[r2SCAN+rVV10 with HSE06 band edges] NbSeCl3 [P2/c], vacant Cl site, Wyckoff site 4g, x = 0.36, y = 0.29, z = 0.07: transition level above valence band (+1/0) = 0.76 eV, transition level below conduction band (+1/0) = 1.06 eV
[r2SCAN+rVV10 with HSE06 band edges] YSc2In3Se6 [C2/m], Y antisite on the In site, 4h site at (0, 0.16, 0.5) (remark: further charges may be stable): transition level above valence band (+2/+1) = 0.67 eV, transition level below conduction band (+2/+1) = 0.06 eV, transition level above valence band (+1/0) = 0.71 eV, transition level below conduction band (+1/0) = 0.02 eV
[r2SCAN with HSE06 band edges] Ca2VO4Cl [Pbcm], vanadium antisite on the Ca site, crystallographic site 4d, (x, y, z) = (0.36, 0.53, 0.25): transition level above valence band (0/-1) = 4.25 eV
[HSE06 hybrid DFT] La3Ga5SnO14 [P321], N dopant on an O site, Wyckoff site 6g, x = 0.08, y = 0.23, z = 0.76 (remark: By its imaginary polar vibration the perfect crystal would distort at 0 K, and these numbers are for the undistorted form): transition level above valence band (+3/+2) = 1.24 eV, transition level below conduction band (+3/+2) = 3.93 eV, transition level above valence band (0/-1) = 2.36 eV, transition level below conduction band (0/-1) = 2.82 eV
[PBE0] rock-salt MgO, B dopant on a Mg site paired with a Ga dopant on a Mg site (remark: B_Mg–Ga_Mg(-2) has rearranged away from the named sites): transition level above valence band (0/-2) = 6.20 eV
[HSE06 hybrid DFT] Sr3CaO4 [Cmmm], La on Ca's site: transition level above valence band (+1/0) = 4.79 eV, transition level below conduction band (+1/0) = 0.02 eV
[HSE06 hybrid DFT] gamma-BiB3O6 [P21/c], Cl on O's site, site 4e at 0.23 0.58 0.94 (remark: further charges may be stable): transition level above valence band (+1/0) = 4.32 eV, transition level below conduction band (+1/0) = 0.61 eV
[HSE06 hybrid DFT] ferroelectric LiTaO3 [R3c], interstitial Li (remark: further charges may be stable): transition level above valence band (+1/0) = 4.93 eV, transition level below conduction band (+1/0) = 0.47 eV